First-principles data

- Ge4S7O [Cm]: r2SCAN+rVV10 unit cell volume (Z = 2) 456.8 Å³
- HfPb2GeO8 [Cmm2]: optPBE-vdW unit cell volume 310.2 Å³, number of atoms in the cell 24, volume per atom 12.93 Å³
- Ru7Al2 [P-3m1]: PET-OMat-S (machine-learned potential) unit cell volume 126.1 Å³, number of formula units Z 1
- Rb2AgAs [Cmcm]: DFT (r2SCAN) unit cell volume (Z = 4) 529.9 Å³
- Pb4C3Ge [P-4m2]: PBE+D3(BJ) unit cell volume (8 atoms) 177.5 Å³
- ZrPdIn2 [P4/mmm]: PET-MAD-S 1.6 (machine-learned potential) unit cell volume 78.24 Å³, number of atoms in the cell 4
- Pt5TlSi [P4/mmm]: DFT (r2SCAN) unit cell volume (Z = 1) 113.8 Å³, volume per atom 16.25 Å³
- C4H4O2 [P2_1]: HSE06+D3 (remark: doubtful: two programs disagree under rVV10) unit cell volume (20 atoms) 203.7 Å³
- TaOsRh2 [P4/mmm]: DFT-PBEsol unit cell volume 57.54 Å³, number of atoms in the cell 4
- InBSb2 [R3m]: DFT (LDA) unit cell volume (hexagonal axes, Z = 3) 300.7 Å³
- Hg3S2Se [R3m]: DFT (LDA) unit cell volume (hexagonal axes, 18 atoms) 466.4 Å³, volume per atom 25.91 Å³
- NaHf4N5 [Immm]: DFT (r2SCAN) unit cell volume 234.0 Å³, number of formula units Z 2, volume per atom 11.70 Å³